DFT results

Within rev-vdW-DF2, Mg2TeCl2 in #164 is found to have a C13 of 12.65 GPa, a C33 of 30.93 GPa, a C44 of 10.51 GPa, a ν (Hill average) of 0.248, an aggregate compressional wave velocity V_P of 3.841 km s⁻¹ and a v_t (polycrystal) of 2.223 km s⁻¹.

Within DFT-HSE06, ZrAuGa2 in #123 is found to have a C13 of 85.25 GPa, a C33 of 189.2 GPa, a C44 of 60.87 GPa, a ν (Hill average) of 0.306, an aggregate compressional wave velocity V_P of 4.411 km s⁻¹ and a v_t (polycrystal) of 2.334 km s⁻¹.

CsCdP in P4/nmm was studied in DFT-PBEsol, where its C13 equals 12.85 GPa, its C33 equals 24.61 GPa, its C44 equals 12.74 GPa, its ν (Hill average) equals 0.213, its aggregate compressional wave velocity V_P equals 2.895 km s⁻¹ and its v_t (polycrystal) equals 1.748 km s⁻¹.

Mn6ZnGaSn4 in #191 was studied in DFT-PBEsol, where its C13 equals 38.92 GPa, its C33 equals 227.1 GPa, its C44 equals 58.94 GPa, its largest atomic spin magnetic moment equals 2.444 Bohr magnetons, its ν (Hill average) equals 0.238 and its aggregate compressional wave velocity V_P equals 4.644 km s⁻¹.

Within DFT-r2SCAN, Ta2Sn in #139 is found to have a C13 of 115.0 GPa, a C33 of 324.3 GPa, a C44 of 98.75 GPa, a ν (Hill average) of 0.280, an aggregate compressional wave velocity V_P of 4.612 km s⁻¹ and a v_t (polycrystal) of 2.548 km s⁻¹.

In2Al4P3Sb3 in #156 was studied in DFT-PBEsol, where its C13 equals 33.63 GPa, its C33 equals 119.5 GPa, its C44 equals 26.85 GPa, its ν (Hill average) equals 0.281, its empirically estimated Vickers hardness equals 4.740 GPa and its aggregate compressional wave velocity V_P equals 4.960 km s⁻¹.

Within DFT-PBEsol, Be2Nb in #191 is found to have a C13 of 128.3 GPa, a C33 of 284.1 GPa, a C44 of 181.2 GPa, an orientationally averaged unscreened plasma frequency of 4.721 eV, a basal-plane Drude plasma energy ħω_p of 3.254 eV and an unscreened plasma frequency along c of 6.760 eV.

MgAc2O4 in #139 was studied in N12, where its C13 equals 96.80 GPa, its C33 equals 246.7 GPa, its C44 equals 80.76 GPa, its ν (Hill average) equals 0.261, its aggregate compressional wave velocity V_P equals 5.264 km s⁻¹ and its v_t (polycrystal) equals 2.995 km s⁻¹.

Within DFT-r2SCAN, Mn2Co4AlGe in #166 is found to have a C13 of 96.48 GPa, a C33 of 420.1 GPa, a C44 of 100.2 GPa, a largest atomic spin magnetic moment of 3.073 Bohr magnetons, a ν (Hill average) of 0.261 and an aggregate compressional wave velocity V_P of 6.647 km s⁻¹.

Within DFT-HSE06, Ni2AgSb in #123 is found to have a C13 of 128.9 GPa, a C33 of 157.8 GPa, a C44 of 57.76 GPa, a ν (Hill average) of 0.375, an aggregate compressional wave velocity V_P of 4.388 km s⁻¹ and a v_t (polycrystal) of 1.965 km s⁻¹.

YTiTaO6 in #163 was studied in SOGGA11, where its C13 equals 80.74 GPa, its C33 equals 186.1 GPa, its C44 equals 49.64 GPa, its ν (Hill average) equals 0.302, its aggregate compressional wave velocity V_P equals 6.198 km s⁻¹ and its v_t (polycrystal) equals 3.300 km s⁻¹.

NiCuAl2 in P4/mmm was studied in DFT-HSE06, where its C13 equals 123.4 GPa, its C33 equals 198.3 GPa, its C44 equals 115.3 GPa, its ν (Hill average) equals 0.295, its aggregate compressional wave velocity V_P equals 6.397 km s⁻¹ and its v_t (polycrystal) equals 3.451 km s⁻¹.

PtGe in #194 was studied in DFT-r2SCAN, where its C13 equals 113.1 GPa, its C33 equals 359.5 GPa, its C44 equals 56.81 GPa, its ν (Hill average) equals 0.361, its aggregate compressional wave velocity V_P equals 4.271 km s⁻¹ and its v_t (polycrystal) equals 1.989 km s⁻¹.

TiRhAg2 in #139 was studied in DFT-PBEsol, where its C13 equals 117.5 GPa, its C33 equals 231.0 GPa, its C44 equals 86.20 GPa and its ν (Hill average) equals 0.330.

Within DFT-PBEsol, FrNa2AsS4 in #121 is found to have a C13 of 13.46 GPa, a C33 of 28.20 GPa, a C44 of 5.80 GPa, a ν (Hill average) of 0.329, an aggregate compressional wave velocity V_P of 3.169 km s⁻¹ and a v_t (polycrystal) of 1.601 km s⁻¹.

CaCdYZn in P4mm was studied in DFT-PBEsol, where its C13 equals 36.91 GPa, its C33 equals 71.98 GPa, its C44 equals 37.78 GPa, its orientationally averaged unscreened plasma frequency equals 4.151 eV, its basal-plane Drude plasma energy ħω_p equals 4.571 eV and its unscreened plasma frequency along c equals 3.146 eV.